Simulation summary

* Ni₆PdPt₂Fe₃ (Pmm2, no. 25): EAM (force field) unit cell volume (12 atoms) 142.6 Å³, volume per atom 11.88 Å³
* Y₃MgS (Pm3̄m, no. 221): LDA unit-cell volume 135.1 Å³, number of atoms in the cell 5